| Crystal | Symmetry | Case | Theory | Remark | Result | experiment |
|---|---|---|---|---|---|---|
| Rb$_{3}$Gd(PO$_{4}$)$_{2}$ | P-3m1, #164 | - | DFT-r2SCAN | - | magnetic moment per atom 0.50 μB per atom | - |
| SiGe(110) with a Ca overlayer | - | - | r2SCAN with HSE06 band edges | - | Schottky barrier height for electrons 0.62 eV; Schottky barrier height for holes 0.42 eV | - |
| ScLa$_{2}$Ga$_{3}$ | P4/mmm, #123 | - | DFT-r2SCAN | - | lowest optical phonon frequency at Γ (imaginary shown as negative) 67.80 cm^-1 | - |
| Ti$_{2}$VAuN | P4/mmm, #123 | - | DFT-r2SCAN | - | bare plasma frequency ω$_{pl}$ 2.74 eV; Fermi velocity v$_{F}$ (rms) 2.82 ×10⁵ m/s; resistivity–mean free path product (ρλ) 20.2 ×10⁻¹⁶ Ω m²; ω$_{p}$,min 2.64 eV; largest principal plasma frequency 2.92 eV; ρ × λ (best axis) 17.0 ×10⁻¹⁶ Ω m² | - |
| tetragonal In(110)/cubic Rh(100) interface, lattice match 3 | - | - | r2SCAN+rVV10 | - | work of interfacial separation 3.53 J/m2; shortest film–substrate distance 2.64 Å; contact potential -1.10 eV | - |
| KGdMo2O8 | P-1 | - | DFT-r2SCAN | - | principal EFG component V$_{zz}$ at the K site 1.38 ×10²¹ V/m²; potassium electric field gradient (EFG) asymmetry parameter 0.38; magnitude of the K quadrupole coupling constant 2.01 MHz; max. NQR freq. (K) 1.03 MHz; principal EFG component V$_{zz}$ at the Gd site -5.53 ×10²¹ V/m²; gadolinium electric field gradient (EFG) asymmetry parameter 0.62 | - |
| Fe$_{5}$B$_{6}$ | Cmmm, #65 | - | DFT-r2SCAN | - | d(log moment)/d(log volume) 2.00; bulk modulus −V(∂P/∂V) 238 GPa | - |
| CsAg$_{2}$SnCl$_{8}$ | P-1, #2 | - | r2SCAN+rVV10 | - | convex hull distance ΔE$_{hull}$ 51 meV atom⁻¹; E$_{coh}$ per atom 2.93 eV atom⁻¹; density ρ 3.71 g/cm³; ΔE$_{f}$ with SOC -1.168 eV atom⁻¹ | - |
| BaNi$_{2}$P$_{2}$ | I4/mmm, #139 | - | DFT-r2SCAN | - | reflectance (λ = 450 nm) 31 %; reflectance (λ = 550 nm) 28 %; reflectance (λ = 633 nm) 38 %; reflectance (λ = 650 nm) 41 % | - |
| amorphous P15Ge5Te45S35 | - | - | r2SCAN+rVV10 | a learned potential made the glass; the alloy has partly unmixed; this method failed its lab check; its conductivities tend to be low | Allen–Feldman (AF) thermal conductivity at T = 300 K 0.131 W/(m K); thermal diffusivity D at T = 300 K 0.106 mm²/s | - |
| ordered Sc$_{0.25}$Ga$_{0.75}$N | Cm, #8 | interstitial Li | a hydrogen-like model (on r2SCAN's band mass) | a hydrogen-like estimate | donor ionization energy ΔE$_{D}$ from the conduction band edge 0.03 eV; distance of the deepest charge transition level from the closer band edge 0.03 eV | - |
| calcium tungstate | I4$_{1}$/a, #88 | under uniaxial strain of -2% in the [001] direction | DFT-r2SCAN | - | lowest optical phonon frequency at Γ (imaginary shown as negative) 89.06 cm^-1; mean electronic dielectric constant ε$_{∞}$ 3.641; static refractive index n(0) averaged over directions 1.908; optical anisotropy Δn (n$_{e}$ − n$_{o}$) 0.008 | unstrained CaWO4 (scheelite, I41/a): electronic permittivity 3.75 (along c), refractive index 1.92 (at 589 nm, mean index), size of the birefringence 0.016 (at 589 nm, natural) |
| TlOsO$_{4}$ | I4$_{1}$/a, #88 | - | DFT-r2SCAN | - | magnetic moment per atom 0.00 μB per atom | - |
| cubic Fe(100)/tetragonal IrO$_{2}$(110) interface | - | - | r2SCAN+rVV10 | - | work of interfacial separation 3.39 J/m2; shortest film–substrate distance 1.77 Å; contact potential -2.20 eV | - |
| MgB$_{4}$O$_{6}$F$_{2}$(001) surface | P4$_{1}$2$_{1}$2, #92 | - | r2SCAN+rVV10 | - | surface energy 0.81 J/m2 | - |
| C$_{14}$H$_{12}$F$_{2}$N$_{4}$O$_{4}$ | Cc, #9 | - | r2SCAN+rVV10 | - | electron density-of-states effective mass 12 m0; N$_{C}$ (300 K) 1e+21 per cm³; gap to the next-higher conduction band 0.00 eV; hole eff. mass 8.7 m0; valence-band density-of-states effective mass 8.0 m0; effective density of states in the valence band at 300 K 5.7e+20 per cm³ | - |
| LiLa$_{2}$VO$_{6}$ | P-1, #2 | - | DFT-HSE06 | - | calculated direct band gap 4.48 eV; bandgap calculated with spin–orbit coupling (SOC) 4.46 eV | - |
| ZnTe | - | C migration by the interstitial mechanism, zinc-blende, charge 0 | DFT-r2SCAN | this method missed its lab check | migration energy for three-dimensional diffusion 0.93 eV | - |
| Ba$_{3}$Sc$_{2}$HfO$_{9}$ | P-3m1, #164 | - | DFT-r2SCAN | - | V/N 14.6 Å³ per atom | - |
| CALGO | Cmcm, #63 | - | DFT-r2SCAN | - | density ρ 6.02 g/cm³; decomposition energy (negative if stable) 13 meV atom⁻¹; E$_{coh}$ per atom 6.47 eV atom⁻¹ | - |
| Zr$_{6}$O(2-1-11) surface | P-31m, #162 | top layer 3 Zr, then O | DFT-r2SCAN | - | surface energy 1.74 J/m2 | - |
| BaSrAg2P2 | P-3m1 | - | HSE06+SOC | - | intrinsic S$_{aa}$(600 K) 319 μV K⁻¹; intrinsic S$_{aa}$(900 K) 217 μV K⁻¹; undoped c-axis Seebeck coefficient at 600 K 547 μV K⁻¹; undoped c-axis Seebeck coefficient at 900 K 347 μV K⁻¹ | - |
| MnNb$_{4}$O$_{12}$ | P1, #1 | - | r2SCAN+U | - | mean onsite force constant of the manganese atoms 457 N/m; mean onsite force constant of the niobium atoms 483 N/m; mean onsite force constant of the oxygen atoms 229 N/m | - |
| L12 CrPd$_{3}$ | Pm-3m, #221 | (001)-plane biaxial strain: +1.6% | PBEsol+DMFT | - | maximum dynamically screened moment of a d shell in the paramagnetic state 4.309 μB; max. instantaneous d moment 4.402 μB | - |
| GdPtSb | F-43m | (110) surface, ending in GdPtSb over GdPtSb | DFT-r2SCAN | - | WF 3.58 eV | - |
| HfAuZn$_{2}$ | P4/mmm, #123 | - | DFT-r2SCAN | - | occupation n_5d per Hf atom 3.7; occupied Hf 5d band center relative to the Fermi level -2.32 eV; occupation n_5d per Au atom 9.6; occupied Au 5d band center relative to the Fermi level -5.24 eV; occupation n_3d per Zn atom 10; occupied Zn 3d band center relative to the Fermi level -7.30 eV | - |
| Li$_{2}$ZnSiS$_{4}$(100) surface | I-4, #82 | film thickness 8.3 Å | HISS | - | E$_{vac}$ − E$_{VBM}$ 7.37 eV | - |
| TiPdAg$_{2}$ | P4mm, #99 | - | DFT-r2SCAN | - | magnetic moment per atom 0.00 μB per atom | - |
| Mn$_{3}$Cr$_{2}$Si$_{3}$O$_{12}$ garnet | - | - | r2SCAN+U | - | bulk-to-shear modulus ratio 2.16; longitudinal sound velocity 7.86 km s⁻¹; shear wave velocity 4.21 km s⁻¹; mean sound speed 4.70 km s⁻¹; Debye temperature T$_{D}$ 644 K; κ$_{L}$,min 1.9 W/(m K) | - |
| Nb2O2(SO4)3 | Pna21 | O vacancy, site 4a at 0.12 0.65 0.23, in the growth that favours it most | r2SCAN with HSE06 band edges | - | formation energy with the Fermi level at midgap 1.12 eV | - |
| K3Cu3Ta2S8 | C2/c | - | r2SCAN+rVV10 | - | atomisation energy per atom including spin-orbit effects 4.58 eV atom⁻¹ | - |
| Zr$_{4}$CoAl | P4/mcc, #124 | - | r2SCAN+SOC | - | orbital moment of Zr for a-axis magnetisation -0.003 μB; orbital moment of Co for a-axis magnetisation 0.025 μB | - |